r²SCAN run on monoclinic Zn2La8Si [C2/m] finished: G-modulus = 12.7 GPa, modulus of elasticity = 33.9 GPa, transverse contraction ratio = 0.34, crystal density = 6.25 g/cc, bulk modulus = 34.3 GPa, elastic anisotropy (universal index) = 1.6
r²SCAN run on hexagonal Cu9Mg2Nd [P6_3/mmc] finished: interband imaginary permittivity ε″ at 0.5 eV = 177, interband imaginary permittivity ε″ at 0.75 eV = 85, interband imaginary permittivity ε″ at 1 eV = 47, interband imaginary permittivity ε″ at 1.25 eV = 28, interband imaginary permittivity ε″ at 1.5 eV = 16, interband imaginary permittivity ε″ at 2 eV = 8.7
r²SCAN + spin-orbit coupling run on Ag2SnTe2Se [Cmc21], electrons (remark: The undoped crystal's own electrons and holes change the coefficient by 10 μV/K or more up to 10¹⁸ per cm³ at 300 K, up to 10¹⁹ at 600 K and up to 10¹⁹ at 900 K, and the second set's often at heavier doping and lower temperature too. Those values hang on the gap, and on giving electrons and holes the same relaxation time. r2SCAN usually makes a gap too narrow. HSE06 gives these bands a gap of 0.37 eV) finished: maximum PF/τ at room temperature = 6.1 ×10¹⁰ W/(m K² s), maximum PF/τ at 600 K = 12 ×10¹⁰ W/(m K² s), maximum PF/τ at 900 K = 15 ×10¹⁰ W/(m K² s)
r²SCAN run on monoclinic PaGaHgO5 [C2/c] finished: electron density-of-states effective mass = 0.94 m_0, effective density of states in the conduction band at room temperature = 2.3e+19 cm^-3, ΔE to next CB = 0.68 eV, mh = 2.3 m_0, valence band DOS mass = 9.3 m_0, hole effective density of states (Nv) at room temperature = 7.1e+20 cm^-3
r²SCAN run on cubic CuCo [Pm-3m] finished: net magnetization = 0.88 μ_B/atom
r²SCAN+U run on orthorhombic GaCu2LaCa2O7 [Ima2] finished: energy above the ground-state hull = 48 meV atom⁻¹, crystal density = 5.26 g/cc
r²SCAN run on Ca3MgO4 [P4/mmm] finished: number of 2p electrons per oxygen atom in filled states = 5.4, oxygen 2p band centre (filled states only, valence band top at zero) = -1.23 eV
r²SCAN run on cubic Zn4MnSc [F-43m] finished: Drude plasma energy ħΩ_p = 2.69 eV, rms band velocity at the Fermi level = 3.16 ×10⁵ m/s, resistivity–mean free path product (ρλ) = 22.7 ×10⁻¹⁶ Ω m²
r²SCAN+rVV10 run on monoclinic HoPr2Rb3Te6 [C2/m] finished: electron density-of-states effective mass = 1.3 m_0, effective density of states in the conduction band at room temperature = 3.9e+19 cm^-3, ΔE to next CB = 0.18 eV, mh = 0.55 m_0, valence band DOS mass = 1.0 m_0, hole effective density of states (Nv) at room temperature = 2.7e+19 cm^-3
r²SCAN+rVV10 run on ZrS2(0001) (P-3m1)/CaSc2O4(001) (Pnma) interface finished: interface separation energy = 0.42 J/m², smallest cross-interface atomic separation = 2.53 Å, interface dipole (ID) = 0.17 eV
AM05 run on Ba2Cu3AgO4 [C2/m], -1% uniaxial strain along [010] finished: calculated direct band gap = 1.572 eV
HSE run on cubic Cu4HF3 [Pm-3m] finished: calculated band gap = 1.47 eV
HSE run on K2Cd2STeSe [Cm], +0.75% biaxial strain in the (001) plane finished: calculated direct band gap = 2.192 eV, strain energy per atom = 0.228 meV atom⁻¹, average in-plane stress (tensile positive) = 0.244 GPa
dielectric-dependent PBE0 run on interface between a-Sc2O3 and GaP (remark: a learned potential made the glass; this method failed its lab check) finished: calculated Eg of the dielectric = 5.777 eV
r²SCAN + spin-orbit coupling run on orthorhombic LiB6C [Amm2] finished: intrinsic a-axis conductivity normalised by the relaxation time τ at 900 K = 0.00074 ×10¹⁸ per Ω m s, intrinsic b-axis conductivity per unit relaxation time (σb/τ) at T = 900 K = 0.00024 ×10¹⁸ per Ω m s, relaxation-time-normalized electrical conductivity of the undoped crystal parallel to the c axis at 900 K = 0.00064 ×10¹⁸ per Ω m s
r²SCAN run on monoclinic PdSrBaO3 [C2/m] finished: minimum Pd–O interatomic distance = 2.02 Å, minimum Sr–O interatomic distance = 2.52 Å, minimum Ba–O interatomic distance = 2.59 Å